Computed values

W₃B₂(201) (P4/mbm, tetragonal), terminated by B over W by r²SCAN => surface energy γ 2.83 J m⁻²
δ-NiIn (Pm-3m), (110) surface, ending in NiIn over NiIn by r²SCAN => surface energy γ 1.02 J m⁻²